Calculated properties

formula, symmetry, method, result
SrZn₂GeSi, I4mm, DFT (PBEsol), unit cell volume (Z = 2) 191.3 Å³
Ca2Ru2GaSi, P4mm, r2SCAN meta-GGA, volume of the unit cell (Z = 1) 123.5 Å³
Na₂Cl₃, R3̄c, r2SCAN meta-GGA, "cell volume V (hexagonal axes, 30 atoms) 727.1 Å³"
TeO₂Se, P4/mmm, PBEsol+U, volume of the unit cell (Z = 1) 83.08 Å³; volume per atom 20.77 Å³